Cd16Ge16N31H (#1) | r2SCANh | computed band gap with spin-orbit coupling: 1.34 eV | density: 6.74 g/cm³ | energy above competing phases: 47 meV/atom